First-principles data

| Crystal | Space group | System | Functional | Result |
|---|---|---|---|---|
| scandium palladium silicide Sc2Pd2Si | C2/c, No. 15 | - | r2SCAN meta-GGA | elastic constant (C11) 192 GPa; elastic constant (C12) 107 GPa; elastic constant (C13) 92.7 GPa; elastic constant (C22) 159 GPa; elastic constant (C23) 101 GPa; elastic constant (C33) 196 GPa |
| Th4AuBi2As | P4/mmm | - | r2SCAN+rVV10 | largest atomic moment 0.25 μB; magnetisation 0.00 T; size of the spin polarisation at Fermi level 0.00 %; lead of parallel spins over the best other order -13 meV per magnetic atom |
| Cu(111) [Fm-3m] deposited on Ca2AsI(0001) [R-3m] | - | - | r2SCAN+rVV10 | shortest distance across 2.71 Å; interface dipole 1.01 eV |
| Nb5CuAl4 intermetallic | P4/mmm, No. 123 | - | GGA-PBEsol | volume 16.0 Å³/atom |
| calcium tin oxide Ca6Sn2O | Fm-3m, No. 225 | - | r2SCAN meta-GGA | energy of formation -1.23 eV/atom |
| strontium aluminum silicide SrAl3Si | I4mm, No. 107 | - | r2SCAN meta-GGA | density 3.08 g/cm³; energy above competing phases 51 meV/atom; cohesive energy 3.71 eV/atom; states at Fermi level 0.33 per eV per atom |
| MoCuAl2 intermetallic | P4/mmm, No. 123 | - | r2SCAN meta-GGA | energy of formation -0.26 eV/atom |
| Ti5Zn | Cmmm | - | r2SCAN meta-GGA | plasma frequency 1.89 eV; rms Fermi velocity 1.98 ×10⁵ m/s; resistivity times mean free path 29.3 ×10⁻¹⁶ Ω m²; lowest plasma frequency 1.75 eV; highest plasma frequency 1.98 eV; resistivity times mean free path along best axis 27.6 ×10⁻¹⁶ Ω m² |
| rock-salt scandium monoselenide | - | under biaxial strain of +1.5% in the (110) plane, other dimensions fixed | GGA-PBEsol | density of states within about 0.2 eV of the Fermi level 0.619 states/eV per atom; mean Fermi velocity 6.437 10⁵ m/s; energy relative to the unstrained cell 5.686 meV/atom; mean in-plane stress, positive in tension 2.942 GPa |
| rubidium uranium tungsten oxide Rb2U3WO12 | C2/m, No. 12 | - | r2SCAN+U | electrons per atom (filled shells, Rb 4p) 6.0; band centre from the valence band top (filled shells, Rb 4p) -10.53 eV; electrons per atom (filled shells, U 6d) 1.6; band centre from the valence band top (filled shells, U 6d) -3.97 eV; electrons per atom (filled shells, U 5f) 2.5; band centre from the valence band top (filled shells, U 5f) -1.97 eV |
| rubidium zinc antimonide Rb4ZnSb2 | R-3m, No. 166 | at T = 300 K | r2SCAN+rVV10 | frequency below which heat is carried (50%) 22 cm-1; frequency below which heat is carried (90%) 53 cm-1 |
| Sc2WMn3 intermetallic | C2/m, No. 12 | - | r2SCAN meta-GGA | resistivity times mean free path along worst axis 38.0 ×10⁻¹⁶ Ω m² |